Calculated properties

According to DFT (r2SCAN), BiNbO4 (bismuth niobate) (C2) (remark: has imaginary modes) has a lowest phonon frequency ω_min (imaginary shown as negative) of -64 cm⁻¹, a highest phonon frequency ω_max of 849 cm⁻¹ and a highest long-wavelength LO phonon frequency ωLO of 775 cm⁻¹.

At the DFT (r2SCAN) level, Ag3AsO4 (silver arsenate) (P-43n) (remark: has imaginary modes) shows a lowest phonon frequency ω_min (imaginary shown as negative) of -28 cm⁻¹.

At the DFT (r2SCAN) level, Bi2O3 (R-3c) (remark: has imaginary modes) shows a lowest phonon frequency ω_min (imaginary shown as negative) of -14 cm⁻¹ and a highest phonon frequency ω_max of 538 cm⁻¹.

According to r2SCAN+U, Sr2VWO6 (Fm-3m) (remark: has imaginary modes) has a lowest phonon frequency ω_min (imaginary shown as negative) of -100 cm⁻¹ and a highest phonon frequency ω_max of 772 cm⁻¹.

At the DFT (r2SCAN) level, SnBa3O4 (Pmn2_1) (remark: has imaginary modes) shows a lowest phonon frequency ω_min (imaginary shown as negative) of -136 cm⁻¹, a highest phonon frequency ω_max of 565 cm⁻¹ and a highest long-wavelength LO phonon frequency ωLO of 558 cm⁻¹.

At the DFT (r2SCAN) level, Ir2MgSr3O9 (P-3m1) (remark: has imaginary modes) shows a lowest phonon frequency ω_min (imaginary shown as negative) of -128 cm⁻¹.

According to DFT (r2SCAN), TaO2F (tantalum dioxyfluoride) (Imma) (remark: has imaginary modes) has a lowest phonon frequency ω_min (imaginary shown as negative) of -28 cm⁻¹, a highest phonon frequency ω_max of 1081 cm⁻¹ and a highest long-wavelength LO phonon frequency ωLO of 1081 cm⁻¹.

At the r2SCAN+rVV10 level, AlInP2S8 (P222) (remark: has imaginary modes) shows a lowest phonon frequency ω_min (imaginary shown as negative) of -12 cm⁻¹, a highest phonon frequency ω_max of 599 cm⁻¹ and a highest long-wavelength LO phonon frequency ωLO of 599 cm⁻¹.

At the DFT (r2SCAN) level, orthorhombic bismuth titanate (Aea2) (remark: has imaginary modes) shows a lowest phonon frequency ω_min (imaginary shown as negative) of -54 cm⁻¹ and a highest phonon frequency ω_max of 847 cm⁻¹.

At the DFT (r2SCAN) level, ZnAg2BaF6 (P2_1/c) (remark: has imaginary modes) shows a lowest phonon frequency ω_min (imaginary shown as negative) of -52 cm⁻¹, a highest phonon frequency ω_max of 448 cm⁻¹ and a highest long-wavelength LO phonon frequency ωLO of 447 cm⁻¹.

According to r2SCAN+U, tetragonal Ruddlesden–Popper La4310 (remark: has imaginary modes) has a lowest phonon frequency ω_min (imaginary shown as negative) of -151 cm⁻¹.

According to DFT (r2SCAN), ScCuCaSe3 (Cmcm) (remark: has imaginary modes) has a lowest phonon frequency ω_min (imaginary shown as negative) of -21 cm⁻¹, a highest phonon frequency ω_max of 283 cm⁻¹ and a highest long-wavelength LO phonon frequency ωLO of 283 cm⁻¹.

According to r2SCAN+rVV10, GaBaSbS4 (P2_1/m) (remark: has imaginary modes) has a lowest phonon frequency ω_min (imaginary shown as negative) of -29 cm⁻¹, a highest phonon frequency ω_max of 419 cm⁻¹ and a highest long-wavelength LO phonon frequency ωLO of 419 cm⁻¹.

According to r2SCAN+U, Mn2Ca3O6 (I4/mmm) (remark: has imaginary modes) has a lowest phonon frequency ω_min (imaginary shown as negative) of -67 cm⁻¹, a highest phonon frequency ω_max of 826 cm⁻¹ and a highest long-wavelength LO phonon frequency ωLO of 788 cm⁻¹.

At the r2SCAN+rVV10 level, antifluorite potassium hexabromorhenate (remark: has imaginary modes) shows a lowest phonon frequency ω_min (imaginary shown as negative) of -27 cm⁻¹, a highest phonon frequency ω_max of 240 cm⁻¹ and a highest long-wavelength LO phonon frequency ωLO of 235 cm⁻¹.

According to r2SCAN+rVV10, Bi2ZnBa (I4/mmm) (remark: has imaginary modes) has a lowest phonon frequency ω_min (imaginary shown as negative) of -56 cm⁻¹.